Crystal, Symmetry, Method, Cell volume (16 atoms) [Å³], Volume per atom [Å³]
FrSr2F5, I4/mmm, r2SCAN, 325.2, 20.33